defect chalcopyrite CdGa₂Te₄
functional: HSE06+SOC
intrinsic carrier conc. (T = 900 K): 1.3e+15 per cm³